Calculated properties

1. tetragonal RaCd2P2 (space group I4/mmm), neutral phosphorus vacancy, calculated in a cell of 25 atoms: DFT-HSE06 (remark: doubtful) cell spin magnetic moment 0.254 μ_B, max. atomic spin moment ms 0.009 μ_B